r2SCAN and r2SCAN+rVV10 predicts that orthorhombic NaInBr4 (space group No. 19) (remark: signs depend on the cell's orientation) has an ions' part of the Pockels coefficient (r63) of -1.14 pm/V, an ions' part of the Pockels coefficient (r41) of 0.47 pm/V and an ions' part of the Pockels coefficient (r52) of -0.80 pm/V. r²SCAN predicts that monoclinic LaTiTaO6 (space group No. 5) (remark: signs depend on the cell's orientation) has an ions' part of the Pockels coefficient (r43) of -1.24 pm/V, an ions' part of the Pockels coefficient (r12) of -0.89 pm/V, an ions' part of the Pockels coefficient (r32) of -0.60 pm/V, an ions' part of the Pockels coefficient (r52) of 0.61 pm/V, an ions' part of the Pockels coefficient (r41) of 0.55 pm/V and an ions' part of the Pockels coefficient (r22) of 0.39 pm/V. r²SCAN gives alpha-LiNbWO6 (remark: signs depend on the cell's orientation) an ions' part of the Pockels coefficient (r41) of -56.1 pm/V and an ions' part of the Pockels coefficient (r63) of -0.44 pm/V. r²SCAN gives triclinic Nb2MoO8 (space group No. 1) (remark: signs depend on the cell's orientation) an ions' part of the Pockels coefficient (r11) of 4.51 pm/V, an ions' part of the Pockels coefficient (r53) of 4.88 pm/V, an ions' part of the Pockels coefficient (r43) of 3.46 pm/V, an ions' part of the Pockels coefficient (r22) of 2.66 pm/V, an ions' part of the Pockels coefficient (r32) of 0.70 pm/V and an ions' part of the Pockels coefficient (r31) of 0.64 pm/V. r²SCAN gives cubic Ca4Mg4Fe3H22 (space group No. 215) (remark: signs depend on the cell's orientation) an ions' part of the Pockels coefficient (r41) of 1.18 pm/V. r²SCAN gives tetragonal CaSnO2S (space group No. 99) (remark: signs depend on the cell's orientation) an ions' part of the Pockels coefficient (r33) of 1.74 pm/V, an ions' part of the Pockels coefficient (r13) of 0.43 pm/V and an ions' part of the Pockels coefficient (r51) of 0.55 pm/V. r²SCAN predicts that tetragonal Ag3Ga2AlSe6 (space group No. 82) (remark: signs depend on the cell's orientation) has an ions' part of the Pockels coefficient (r41) of 1.13 pm/V, an ions' part of the Pockels coefficient (r63) of 0.84 pm/V, an ions' part of the Pockels coefficient (r13) of 0.04 pm/V and an ions' part of the Pockels coefficient (r51) of 0.07 pm/V. r²SCAN gives orthorhombic Sr2C3 (space group No. 43) (remark: signs depend on the cell's orientation) an ions' part of the Pockels coefficient (r33) of 1.06 pm/V, an ions' part of the Pockels coefficient (r42) of -0.18 pm/V, an ions' part of the Pockels coefficient (r23) of 0.03 pm/V, an ions' part of the Pockels coefficient (r13) of 1.30 pm/V and an ions' part of the Pockels coefficient (r51) of 0.31 pm/V. r2SCAN and r2SCAN+rVV10 predicts that NaBaBi (space group P-62m) (remark: signs depend on the cell's orientation) has an ions' part of the Pockels coefficient (r11) of -1.28 pm/V. r²SCAN gives hexagonal ZnO (zinc monoxide) (space group No. 186) (remark: signs depend on the cell's orientation) an ions' part of the Pockels coefficient (r33) of -0.52 pm/V, an ions' part of the Pockels coefficient (r13) of 0.11 pm/V and an ions' part of the Pockels coefficient (r51) of 0.20 pm/V. r²SCAN predicts that MgZn3Se4 (space group I-42m) (remark: signs depend on the cell's orientation) has an ions' part of the Pockels coefficient (r63) of 0.12 pm/V and an ions' part of the Pockels coefficient (r41) of 0.07 pm/V. r²SCAN gives AgZn2GaO4 (space group I-42m) (remark: signs depend on the cell's orientation) an ions' part of the Pockels coefficient (r63) of 0.01 pm/V and an ions' part of the Pockels coefficient (r41) of 1.18 pm/V.